According to r2SCAN+U, CaNi2O4 [P2/c] has a shear modulus of 58.3 GPa, a Young's modulus of 153 GPa, a Poisson ratio of 0.32, a density of 4.70 g/cm³, a hydrostatic bulk modulus of 137 GPa and a universal anisotropy index of 1.3.

At the r²SCAN level, Sr2Zn4InGe3 [P-4m2] shows a shear modulus of 34.4 GPa, a Young's modulus of 86.9 GPa, a Poisson ratio of 0.26, a density of 6.10 g/cm³, a hydrostatic bulk modulus of 61.5 GPa and a universal anisotropy index of 0.08.

According to r²SCAN, NiSeS [P2_13] has a shear modulus of 61.6 GPa, a Young's modulus of 149 GPa, a Poisson ratio of 0.21, a density of 5.59 g/cm³, a hydrostatic bulk modulus of 84.3 GPa and a universal anisotropy index of 0.00.

At the r²SCAN level, AlSi3C3N [P3m1] shows a shear modulus of 176 GPa and a Young's modulus of 419 GPa.

At the r²SCAN level, Ti3Ir3Al2 [R3m] shows a shear modulus of 117 GPa, a Young's modulus of 296 GPa, a Poisson ratio of 0.26, a density of 11 g/cm³, a hydrostatic bulk modulus of 208 GPa and a universal anisotropy index of 0.09.

According to r2SCAN+U, tetragonal Sr2NiMoO6 has a shear modulus of 61 GPa and a Young's modulus of 160 GPa.

According to r²SCAN, LaCuZn2Ga [Imm2] has a shear modulus of 33.4 GPa, a Young's modulus of 88.3 GPa, a Poisson ratio of 0.32, a density of 7.09 g/cm³, a hydrostatic bulk modulus of 82.5 GPa and a universal anisotropy index of 1.6.

At the r²SCAN level, Be8Ni8Cr14UO40 [P2/m] shows a shear modulus of 83 GPa and a Young's modulus of 219 GPa.

According to r2SCAN+rVV10, Mg2CdBi2 [P2/m] has a shear modulus of 16 GPa and a Young's modulus of 43 GPa.

According to r²SCAN, Nb2AuSn [P4/mmm] has a shear modulus of 48.3 GPa, a Young's modulus of 132 GPa, a Poisson ratio of 0.37, a density of 11.3 g/cm³, a hydrostatic bulk modulus of 170 GPa and a universal anisotropy index of 11.

At the r²SCAN level, MgVSiO4 [Cmcm] shows a shear modulus of 63 GPa and a Young's modulus of 166 GPa.

At the r2SCAN+rVV10 level, KHCl2 [I4/mcm] shows a shear modulus of 10.4 GPa, a Young's modulus of 26.5 GPa, a Poisson ratio of 0.27, a density of 2.04 g/cm³, a hydrostatic bulk modulus of 18.1 GPa and a universal anisotropy index of 0.66.

At the r²SCAN level, Ti8Co3Ag [P4/mmm] shows a shear modulus of 71.5 GPa, a Young's modulus of 182 GPa, a Poisson ratio of 0.27, a density of 6.12 g/cm³, a hydrostatic bulk modulus of 133 GPa and a universal anisotropy index of 0.34.

According to r²SCAN, Ni21Si2B6 [Fm-3m] has a shear modulus of 87.3 GPa, a Young's modulus of 234 GPa, a Poisson ratio of 0.34, a density of 8.19 g/cm³, a hydrostatic bulk modulus of 250 GPa and a universal anisotropy index of 0.00.

At the r2SCAN+rVV10 level, SrGeSe3 [C2/m] shows a shear modulus of 16.6 GPa, a Young's modulus of 43.0 GPa, a Poisson ratio of 0.29, a density of 4.79 g/cm³, a hydrostatic bulk modulus of 32.9 GPa and a universal anisotropy index of 1.1.

At the r²SCAN level, VW2Mo2 [R-3m] shows a shear modulus of 126 GPa, a Young's modulus of 328 GPa, a Poisson ratio of 0.30, a density of 13.3 g/cm³, a hydrostatic bulk modulus of 277 GPa and a universal anisotropy index of 0.20.